Calculated properties

Na6Li3As in Pmmn by DFT-PBE -> unit cell volume 567.8 Å³, number of atoms in the cell 20, volume per atom 28.39 Å³
germanium(II) selenide in Pmn2₁ by r2SCAN+rVV10 -> unit cell volume 92.03 Å³, number of atoms in the cell 4
PbGe₇Si₈S₃₂ in P4̄ by r2SCANh -> unit cell volume 1131 Å³, number of formula units Z 1, volume per atom 23.57 Å³
TiNiGe₂ in Pmn2₁ by DFT (r2SCAN) -> unit cell volume 117.8 Å³, number of formula units Z 2, volume per atom 14.72 Å³
ScB₅N₆ in P6̄2m by PET-OMat-S+D3(BJ) (machine-learned potential) -> unit cell volume 112.1 Å³, number of atoms in the cell 12
TiZrO4 in Pmc21 by MACE-MPA-0+D3(BJ) (machine-learned potential) -> unit cell volume 221.1 Å³, number of formula units Z 2
GaSe2 in C2/m by r2SCAN+rVV10 -> unit cell volume (Z = 4) 272.6 Å³
LaRhSn₂ in Cmcm by DFT (r2SCAN) -> unit cell volume 381.0 Å³, number of formula units Z 4
Si3C13 in P2 by r2SCAN+rVV10 -> unit cell volume (16 atoms) 140.8 Å³
MnFeCoNi in Pmm2 by PET-OMat-S (machine-learned potential) -> unit cell volume 42.88 Å³, number of atoms in the cell 4
K₆GaBAs₄ in C2 by DFT (r2SCAN) -> unit cell volume (Z = 2) 820.0 Å³
SmOCl in R-3m by r2SCAN+rVV10 -> unit cell volume (hexagonal axes, Z = 6) 367.9 Å³